DFT results

[r²SCAN] Rb2CaP2O6 in R-3m: mean phonon frequency (Rb) = 88 cm-1, mean phonon frequency (Ca) = 228 cm-1, mean phonon frequency (P) = 602 cm-1, mean phonon frequency (O) = 454 cm-1
[r2SCAN+rVV10] La2GeS in I4_1/amd: absorption of a small sphere in water (400 to 700 nm) = 17 μm²/μm³, absorption of a small sphere in water (700 to 1350 nm) = 8.2 μm²/μm³
[r²SCAN] VRuBe4 in F-43m: density = 5.57 g/cm³, energy above competing phases = -123 meV/atom, cohesive energy = 4.83 eV/atom, states at Fermi level = 0.31 per eV per atom
[r2SCAN with HSE06 band edges] 2H-YCuO2 in P63/mmc, Mg on Cu's site: unpaired electrons (charge +1) = 0.00, unpaired electrons (charge 0) = 1, unpaired electrons (charge -1) = 0.00, unpaired electrons (charge -3) = 0.00
[r2SCAN+rVV10] SrPuBr6 in R-3: volume = 34.8 Å³/atom
[MACE-MPA-0 (machine-learned potential)] Hf3Mo2C2N3 in R3m: elastic constant C44 = 125.1 GPa, Poisson's ratio (Hill average) = 0.293, longitudinal speed of sound in a polycrystal = 6.182 km/s, transverse speed of sound in a polycrystal = 3.346 km/s, elastic Debye temperature = 495.5 K
[r²SCAN] intermetallic Pd2TiIn in P4/mmm: resistivity times mean free path along worst axis = 30.0 ×10⁻¹⁶ Ω m²
[r²SCAN] Ti2FeNiPt2Ga2 in P-4m2: largest spin moment within a sphere = 2.30 μB